Calculated properties

[DFT (r2SCAN)] Na2AlF5 [Cmcm]: average atomic basin volume of sodium from Bader analysis = 8.8 Å³, average atomic basin volume of aluminum from Bader analysis = 3.0 Å³, average atomic basin volume of fluorine from Bader analysis = 16.3 Å³
[DFT (r2SCAN)] fergusonite LuNbO4 [C2/c]: calculated Kane energy EP of the lowest direct interband transition = 0.00 eV
[DFT (r2SCAN)] ScMgPt2Al [I-4m2]: lowest zone-center optical phonon frequency (negative if imaginary) = 88.26 cm^-1
[DFT-PBEsol] Y2ZrN3 [P-3m1]: atomic volume = 13 Å^3/atom
[DFT (r2SCAN)] ScHfN [P3m1]: DOS at EF = 0.46 per eV per atom
[r2SCAN+rVV10] C6H5F [P43212]: energy offset between the first and second valence bands = 0.00 eV
[rVV10] CuAlCOCl4 [P-1], -1% strain applied along the [100] axis (remark: without LO-TO splitting): highest optical phonon frequency at Γ = 2079 cm^-1
[DFT-PBEsol] Nb2Ni [C2/m]: mean density of states in a window of roughly ±0.4 eV centred on EF = 0.845 states/eV per atom